We ran the Bethe-Salpeter equation for an X-ray absorption spectrum (on r2SCAN's bands) on Cs2LiYH6 [Fm-3m, cubic] and found that its cross-section at the first peak of the Li K edge by the Bethe-Salpeter equation is 16.83 Mb.